Simulation summary

## RbSm2CuS4 (Cmcm)
r2SCAN results
electron density-of-states effective mass: 0.85 m_e
conduction-band effective DOS at 300 K: 2e+19 cm⁻³
energy separation to the next conduction band: 0.00 eV
hole effective mass: 1.5 m_e
density-of-states mass md* for holes: 1.7 m_e
effective valence band density of states (300 K): 5.6e+19 cm⁻³

## Am3Mg2Sb3O14 (R-3m, No. 166)
r2SCAN results
electron density-of-states effective mass: 6.2 m_e
conduction-band effective DOS at 300 K: 3.8e+20 cm⁻³
energy difference from the first conduction band to the next with the same spin: 0.01 eV
opposite-spin CB edge relative to the overall CB minimum: 0.41 eV
hole effective mass: 3.6 m_e
density-of-states mass md* for holes: 3.7 m_e

## Sr3MnHf2O9 (strontium manganese hafnium oxide) (P-3m1, No. 164)
r2SCAN+U results
electron density-of-states effective mass: 11 m_e
conduction-band effective DOS at 300 K: 8.6e+20 cm⁻³
energy difference from the first conduction band to the next with the same spin: 0.00 eV
hole effective mass: 2.1 m_e
density-of-states mass md* for holes: 5.3 m_e
effective valence band density of states (300 K): 3.1e+20 cm⁻³

## KCrAlH6 (potassium chromium aluminum hydride) (P-6m2, No. 187)
r2SCAN results
electron density-of-states effective mass: 1.7 m_e
conduction-band effective DOS at 300 K: 5.3e+19 cm⁻³
energy difference from the first conduction band to the next with the same spin: 0.37 eV
hole effective mass: 0.59 m_e
density-of-states mass md* for holes: 1.7 m_e
effective valence band density of states (300 K): 5.5e+19 cm⁻³

## C4H6ClLiO6 (P-1, No. 2)
r2SCAN+rVV10 results
electron density-of-states effective mass: 7.5 m_e
conduction-band effective DOS at 300 K: 5.1e+20 cm⁻³
energy separation to the next conduction band: 0.01 eV
hole effective mass: 33 m_e
density-of-states mass md* for holes: 27 m_e
effective valence band density of states (300 K): 3.5e+21 cm⁻³

## C22H28F2O9 (C2, No. 5)
r2SCAN+rVV10 results
electron density-of-states effective mass: 6.1 m_e
conduction-band effective DOS at 300 K: 3.8e+20 cm⁻³
energy separation to the next conduction band: 0.21 eV
hole effective mass: 8.5 m_e
density-of-states mass md* for holes: 5.9 m_e
effective valence band density of states (300 K): 3.6e+20 cm⁻³

## MgSr3Ge2O8 (C2/c, No. 15)
r2SCAN results
electron density-of-states effective mass: 0.41 m_e
conduction-band effective DOS at 300 K: 6.7e+18 cm⁻³
energy separation to the next conduction band: 0.83 eV
hole effective mass: 5.2 m_e
density-of-states mass md* for holes: 9.0 m_e
effective valence band density of states (300 K): 6.7e+20 cm⁻³

## C12H32CuLi2O18 (P1, No. 1)
r2SCAN+rVV10 results
electron density-of-states effective mass: 6.3 m_e
conduction-band effective DOS at 300 K: 3.9e+20 cm⁻³
energy difference from the first conduction band to the next with the same spin: 2.12 eV
opposite-spin CB edge relative to the overall CB minimum: 2.19 eV
hole effective mass: 25 m_e
density-of-states mass md* for holes: 8.2 m_e

## PmSmY2N4 (promethium samarium yttrium nitride) (P2/m, No. 10)
r2SCAN results
electron density-of-states effective mass: 0.51 m_e
conduction-band effective DOS at 300 K: 9.1e+18 cm⁻³
energy separation to the next conduction band: 0.00 eV
hole effective mass: 0.50 m_e
density-of-states mass md* for holes: 1.0 m_e
effective valence band density of states (300 K): 2.5e+19 cm⁻³

## CsAgIrF6 (cesium silver iridium fluoride) (C2, No. 5)
r2SCAN results
electron density-of-states effective mass: 25 m_e
conduction-band effective DOS at 300 K: 3.1e+21 cm⁻³
energy difference from the first conduction band to the next with the same spin: 2.62 eV
opposite-spin CB edge relative to the overall CB minimum: 2.58 eV
hole effective mass: 26 m_e
density-of-states mass md* for holes: 15 m_e

## BaSrPdO3 (barium strontium palladium oxide) (C2/m, No. 12)
r2SCAN results
electron density-of-states effective mass: 1.9 m_e
conduction-band effective DOS at 300 K: 6.4e+19 cm⁻³
energy separation to the next conduction band: 0.07 eV
hole effective mass: 2.3 m_e
density-of-states mass md* for holes: 4.6 m_e
effective valence band density of states (300 K): 2.5e+20 cm⁻³

## Cu2NiF6 (copper nickel fluoride) (C2/m, No. 12)
r2SCAN+U results
electron density-of-states effective mass: 2.6 m_e
conduction-band effective DOS at 300 K: 1e+20 cm⁻³
energy difference from the first conduction band to the next with the same spin: 0.32 eV
opposite-spin CB edge relative to the overall CB minimum: 2.60 eV
hole effective mass: 2.9 m_e
density-of-states mass md* for holes: 2.4 m_e

## AgGeBO4 (I-4, No. 82)
r2SCAN results
electron density-of-states effective mass: 0.41 m_e
conduction-band effective DOS at 300 K: 6.5e+18 cm⁻³
energy separation to the next conduction band: 4.52 eV
hole effective mass: 3.9 m_e
density-of-states mass md* for holes: 14 m_e
effective valence band density of states (300 K): 1.4e+21 cm⁻³

## KNa2RhH6 (potassium sodium rhodium hydride) (P-3m1, No. 164)
r2SCAN results
electron density-of-states effective mass: 0.65 m_e
conduction-band effective DOS at 300 K: 1.3e+19 cm⁻³
energy separation to the next conduction band: 2.22 eV
hole effective mass: 26 m_e
density-of-states mass md* for holes: 45 m_e
effective valence band density of states (300 K): 7.6e+21 cm⁻³